Simulation summary

crystal, symmetry, theory, remark, result
tetragonal TlVCl2F, "P4/mmm, tetragonal", r2SCAN+U, -, total spin moment 0.00 μB/formula unit
orthorhombic ZnHfS3, "Cmc21, orthorhombic", r2SCAN+rVV10, -, magnetic moment 0.00 μB per formula unit
TaN2, P-1, r2SCAN meta-GGA, -, total spin moment per formula unit 0.00 μB
tetragonal LiNbCo2, "I4/mmm, tetragonal", r2SCAN meta-GGA, -, net magnetisation 0.00 μB per formula unit
LaPtSi, I41md, r2SCAN meta-GGA, -, magnetic moment per formula unit 0.00 μB
cubic ReNiSn, "F-43m, cubic", WC, another spin order may be lower, magnetic moment 2.10 μB per formula unit
orthorhombic Hf2V2CN3, "Pmm2, orthorhombic", DFT (PBEsol), -, net magnetic moment 0.33 μB/formula unit
hexagonal Fe6SiAs2, "P-62m, hexagonal", DFT (PBE), -, net magnetisation 11.1 μB per formula unit
tetragonal Sc8Te, "I4/mmm, tetragonal", r2SCAN meta-GGA, -, magnetic moment per formula unit 0.24 μB
hexagonal LaRh3B2, "P6/mmm, hexagonal", DFT (PBE), -, total spin moment per formula unit 0.00 μB
Fe3Co3Ni4, P3m1, HSE06 hybrid DFT, another spin order may be lower, net magnetic moment 16.99 μB per formula unit
orthorhombic LiCrSiO4, "Pnma, orthorhombic", PBE+U, other calculations of this phase find no net moment, net magnetic moment 3.00 μB/formula unit